InGaSTe (Pm), +2% biaxial strain in the (001) plane, other dimensions held | DFT-PBEsol (remark: doubtful) | mean electronic relative permittivity: 13.42 | long-wavelength refractive index (mean over directions): 3.663
NbHfAgO5 (#15) | DFT (r2SCAN) | mean electronic relative permittivity: 3.980 | long-wavelength refractive index (mean over directions): 1.995